Simulation summary

* Sr2Pd4CuSb3 in P-4m2: DFT-r2SCAN cell volume per atom 22.1 Å3/atom
* La2IrPt3Al4 in P-4m2: DFT-r2SCAN EPC constant λ 0.67, partial λ of the lowest three phonon branches relative to λ_tot 31 %, superconducting critical temperature Tc 2.7 K, anisotropic Tc 3.0 K, McMillan superconducting critical temperature 3.0 K, superconducting transition temperature from the Allen–Dynes formula 3.1 K
* Sr2MnZnO2Se2 in Cm: N12 cell volume per atom 20.3 Å3/atom
* Bi2MoSbO8 in Cmmm: DFT-HSE06 calculated band gap 1.68 eV
* Mg2Pt4Pd2B in I4/mmm: DFT-HSE06 mean density of states in a window of roughly ±0.2 eV centred on EF 0.254 states/eV per atom
* Ta2N(10-10) [P-31m] on top of GeAsSe(001) [Pnna]: r²SCAN+rVV10 shortest film–substrate distance 2.54 Å, interface dipole potential -0.708 eV
* Ca6Zn5Sn in Immm, neutral C interstitial (C_i), simulation box of 24 atoms: HISS mean density of states in a window of roughly ±0.4 eV centred on EF 0.371 states/eV per atom
* LaBi3O6 in Cm: r²SCAN+rVV10 cell volume per atom 17.7 Å3/atom
* BaIrSnGe in P4/nmm: DFT-r2SCAN calculated energy gap including spin-orbit interaction 0.00 eV
* Sn2Si2CGe3 in Cmm2: PET-OMAD-S (machine-learned potential) bulk modulus 76 GPa
* Yb2V2O7 in Fd-3m: DFT-HSE06 calculated band gap 1.96 eV
* Bi2Ti4O11 in C2/m, +1% uniaxial strain along [010], other dimensions held: DFT-HSE06 calculated band gap 3.55 eV; vs experiment: unstrained Bi2Ti4O11 (monoclinic, C2/c): optical gap 3.24 eV (powder, UV-Vis diffuse reflectance)
* Ce2PuN4 in Pbam: DFT-r2SCAN mh* (∥ c) 0.87 mₑ, mh* (∥ a) 11 mₑ
* CuAuHg in F-43m: r²SCAN+rVV10, from the Fermi surface average plasma frequency 8.24 eV
* magnesium metasilicate (MgSiO3) in Pbca: DFT-r2SCAN one-dimensional rms displacement of Mg atoms at 298 K 0.074 Å, one-dimensional rms displacement of Si atoms at 298 K 0.059 Å, one-dimensional rms displacement of O atoms at 298 K 0.074 Å
* Nb2Mo3 in P4/mmm: DFT-r2SCAN Nb 4d orbital occupancy per atom 4.1, DOS-weighted average of E − EF over occupied Nb 4d states -2.19 eV, Mo 4d orbital occupancy per atom 5.2, DOS-weighted average of E − EF over occupied Mo 4d states -2.27 eV
* Ra2InNbO6 in Fm-3m: DFT-r2SCAN mean Ra Bader volume 24.4 Å3, mean In Bader volume 11.4 Å3, mean Nb Bader volume 8.9 Å3, mean O Bader volume 13.2 Å3
* TiTaNb2W4 in C2/m: DFT-PBEsol lowest q = 0 optical phonon frequency ν_opt (minus sign if imaginary) 133.1 cm⁻¹, electron-phonon coupling constant λ 0.574, electronic mean free path at T = 300 K 5.608 nm
* ferroelectric lithium niobate in R3c, Ti interstitial (Ti_i): r²SCAN with HSE06 band edges number of singly occupied orbitals in the +4 charge state 0.00, number of singly occupied orbitals in the +3 charge state 1, number of singly occupied orbitals in the +2 charge state 0.00
* Li2PbGeS3Se in Cm, +2% biaxial strain in the (010) plane: DFT-PBEsol lowest q = 0 optical phonon frequency ν_opt (minus sign if imaginary) 23.59 cm⁻¹, mean clamped-ion dielectric constant 8.190, long-wavelength index of refraction (isotropic average) 2.862
* NaMnPaS4 in Imma: DFT-r2SCAN cell volume per atom 24.1 Å3/atom
* Ba2MgBi2 in Cmc21, Ba vacancy, site 4a at 0 0.03 0, in the growth that favours it most: r²SCAN+rVV10 with HSE06 band edges (remark: further charges may be stable) formation energy E_f of the defect with charge +4 for a Fermi level at the top of the valence band 3.20 eV, formation energy E_f of the defect with charge +3 for a Fermi level at the top of the valence band 2.58 eV, formation energy E_f of the defect with charge +2 for a Fermi level at the top of the valence band 2.32 eV, formation energy E_f of the defect with charge +1 for a Fermi level at the top of the valence band 2.74 eV, formation energy E_f of the defect with charge 0 for a Fermi level at the top of the valence band 2.48 eV, formation energy E_f of the defect with charge -1 for a Fermi level at the top of the valence band 2.55 eV
* Ta4InC3 in P63/mmc: DFT-r2SCAN bulk modulus 240 GPa
* YNiSi in I41md, Co substituting for Ni, 1 in 10: DFT-HSE06 energy of substitution 1.18 eV
* V3CrSe8 in R-3m, ultrathin sheet, 2-layer slab: rVV10 energy of cleavage 0.47 J/m²
* Ca4CuP3 in P6_3/mmc: DFT-r2SCAN formation enthalpy -1.10 eV/atom
* V3SiC in Pnma: DFT-r2SCAN spectral reflectance R(λ) at 450 nm 50 %, spectral reflectance R(λ) at 550 nm 54 %, spectral reflectance R(λ) at 633 nm 56 %, spectral reflectance R(λ) at 650 nm 56 %
* Zn2SnAs3 in Cm, atomic ordering with Cm symmetry: DFT (LDA) (remark: doubtful: it includes the strain energy of another functional's geometry) formation enthalpy 0.01 eV/atom
* Zr3AlN in Cmcm, (011) surface: DFT-r2SCAN work function 3.63 eV
* ScCu4Zn8 in I4/mmm: DFT-r2SCAN bulk resistivity times mean free path along the axis where the product is largest 13.0 ×10⁻¹⁶ Ω m²
* Pt8Ga2Ge in C2/m: DFT-r2SCAN hyperbolic spectral bandwidth Δ(ħω) 0.00 eV, ⟨ε2^inter⟩ (800–2500 nm) 47
* Y2MgAg6 in C2/m: DFT-r2SCAN real part of the dielectric constant at a wavelength of 633 nm -1.1, imaginary part of the dielectric constant at a wavelength of 633 nm 12